| Crystal | Symmetry | Method | Remark | Result |
|---|---|---|---|---|
| trigonal Zn2SSe | P3m1, #156 | DFT (PBEsol) | - | volume of the conventional unit cell 330.9 Å³; number of formula units Z 4 |
| triclinic MgSb2SiTe6 | P-1, #2 | r2SCAN+rVV10 | - | cell volume V 1889 Å³; number of atoms in the cell 60 |
| rhombohedral Y3Zr9Pt9Au3Sb14As2 | R3, #146 | DFT (r2SCAN) | - | unit cell volume (hexagonal axes, 120 atoms) 2585 Å³; volume per atom 21.54 Å³ |
| TaTiSi2 | Pmmm | DFT (PBE) | - | cell volume V (Z = 1) 61.10 Å³; volume per atom 15.27 Å³ |
| monoclinic V3MoNi8 | C2/m, #12 | DFT (PBEsol) | - | conventional cell volume 269.1 Å³; number of atoms in the cell 24 |
| LiNbO3-type MnSnO3 | - | r2SCAN+rVV10 | - | conventional cell volume (hexagonal axes) 349.2 Å³; number of formula units Z 6; volume per atom 11.64 Å³ |
| tetragonal CuCd2GaS4 | I-4, #82 | DFT (PBEsol) | doubtful: two programs disagree under PBEsol | unit-cell volume (16 atoms) 339.8 Å³; volume per atom 21.24 Å³ |
| B20 PtAl | - | TPSS | - | unit cell volume 117.2 Å³; number of formula units Z 4; volume per atom 14.65 Å³ |